formula; space group; functional; hole mass (in the ab plane) [m_e]; hole mass (along c) [m_e]
Ni2LiNaF6; R3, rhombohedral; r2SCAN+U; 18; 8.6